Cu2 Se3 Si1 [Cc], biaxial ε∥ = +3%, (100) plane; LC-ωPBE; absorption edge at α = 10 μm⁻¹: 6.118 eV; reflectance at 589 nm: 15.42 %; 589 nm refractive index: 2.293; k at 589 nm: 0.000; 193 nm refractive index: 3.386; k at 193 nm: 0.668
MgHgGe2P4 [I-4], +1.2% uniaxial strain along [001]; HSE; absorption edge at α = 10 μm⁻¹: 2.665 eV; reflectance at 589 nm: 31.83 %; 589 nm refractive index: 3.583; k at 589 nm: 0.149; 193 nm refractive index: 1.973; k at 193 nm: 2.553
Ag1 Lu2 O6 Sc1 [P-1]; GGA-PBEsol; absorption edge at α = 10 μm⁻¹: 1.652 eV; reflectance at 589 nm: 31.02 %; 589 nm refractive index: 2.981; k at 589 nm: 1.199; 193 nm refractive index: 2.364; k at 193 nm: 0.847
LaY5Sc2O12 [P1], at 3 GPa; HSE; absorption edge at α = 10 μm⁻¹: 6.485 eV; reflectance at 589 nm: 10.20 %; 589 nm refractive index: 1.938; k at 589 nm: 0.000; 193 nm refractive index: 2.624; k at 193 nm: 0.100